First-principles data

Co3IrPt2 [P4/mmm, No. 123] | r2SCAN meta-GGA | unit-cell volume (Z = 2) 159.5 Å³
Hf2Cl7 [C2] | r2SCAN+rVV10 | unit-cell volume 983.2 Å³ | number of atoms in the cell 36 | volume per atom 27.31 Å³
Hf2NbTc3 [P4/mmm, No. 123] | r2SCAN meta-GGA | unit-cell volume 100.1 Å³ | number of formula units Z 1
Heusler ZrCo2Al | MACE-MPA-0 (machine-learned potential) | unit-cell volume (16 atoms) 221.9 Å³
LaNi2PN [Cmcm, No. 63] | HSE06 hybrid DFT | unit-cell volume (20 atoms) 272.0 Å³ | volume per atom 13.60 Å³
CoNiAg2 [P-6m2, No. 187] | HSE06 hybrid DFT (remark: doubtful) | unit-cell volume (8 atoms) 122.4 Å³
HfC [P63/mmc, No. 194] | r2SCAN meta-GGA | unit-cell volume 99.92 Å³ | number of atoms in the cell 8
α-GeTe [R3m] | DFT (PBE) | unit-cell volume (hexagonal axes) 169.0 Å³ | number of formula units Z 3
WSe3 [P-421m] | revPBE | unit-cell volume 707.1 Å³ | number of atoms in the cell 16
In5N4As [I-4m2, No. 119] | r2SCAN meta-GGA | unit-cell volume (20 atoms) 354.4 Å³
Ca2Pt4AuSi3 [P-4m2, No. 115] | r2SCAN meta-GGA | unit-cell volume (Z = 1) 181.7 Å³
La3Pd2Pt7 [R-3m] | r2SCAN meta-GGA | unit-cell volume (hexagonal axes) 694.8 Å³ | number of atoms in the cell 36 | volume per atom 19.30 Å³
Al2WN4 [I-4] | r2SCAN+rVV10 | unit-cell volume (14 atoms) 177.4 Å³
InAlSn4As2 [P-6m2, No. 187] | r2SCAN meta-GGA | unit-cell volume 205.4 Å³ | number of atoms in the cell 8
TiPd2 [Immm, No. 71] | DFT (PBEsol) | unit-cell volume 89.01 Å³ | number of formula units Z 2
Ti3Co3GeSi2 [P-62m, No. 189] | DFT (PBEsol) | unit-cell volume 115.9 Å³ | number of formula units Z 1
Ge2Sb2Te5 [Cm, No. 8] | r2SCAN meta-GGA | unit-cell volume 572.8 Å³ | number of formula units Z 2
Cu2IrAg [C2/m] | PW91 | unit-cell volume 114.4 Å³ | number of formula units Z 2
Cs2Zn3ZrF12 [R-3m, No. 166] | SevenNet-l3i5 (machine-learned potential) | unit-cell volume (hexagonal axes, Z = 3) 961.4 Å³
LaGa6 [Pm-3m, No. 221] | DFT (PBEsol) | unit-cell volume (7 atoms) 196.4 Å³
InAlN2 [P3m1, No. 156] | LAK | unit-cell volume 53.05 Å³ | number of formula units Z 1 | volume per atom 13.26 Å³
ordered Cd0.8Zn0.2Se [R3m, No. 160] | r2SCAN meta-GGA | unit-cell volume (hexagonal axes) 827.4 Å³ | number of atoms in the cell 30
Ti2CBr2 [R-3m, No. 166] | r2SCAN+rVV10 | unit-cell volume (hexagonal axes) 258.2 Å³ | number of atoms in the cell 15
scheelite-type NaO4I [I41/a, No. 88] | r2SCAN meta-GGA | unit-cell volume 330.7 Å³ | number of formula units Z 4
NaCl-type MgSe | DFT (PBEsol) | unit-cell volume 161.7 Å³ | number of atoms in the cell 8
Ag4Cd2Al3 [P63/mmc, No. 194] | r2SCAN meta-GGA | unit-cell volume 313.6 Å³ | number of formula units Z 2
YRuClO6 [P21/c] | r2SCAN+rVV10 | unit-cell volume (72 atoms) 1047 Å³
CuPN2 [I-42d, No. 122] | DFT-LDA | unit-cell volume 148.3 Å³ | number of atoms in the cell 16
ScLa2InO6 [R3, No. 146] | MACE-MPA-0 (machine-learned potential) | unit-cell volume (hexagonal axes, Z = 3) 427.9 Å³ | volume per atom 14.26 Å³
Hf2VSnSe8 [P2/m, No. 10] | rVV10 (remark: not the ground state) | unit-cell volume 300.5 Å³ | number of formula units Z 1
Si3Al5 [Cmmm, No. 65] | DFT (PBEsol) | unit-cell volume (Z = 2) 244.6 Å³ | volume per atom 15.29 Å³
HfZn2Ge [P4/mmm, No. 123] | DFT (PBEsol) | unit-cell volume (Z = 1) 63.19 Å³ | volume per atom 15.80 Å³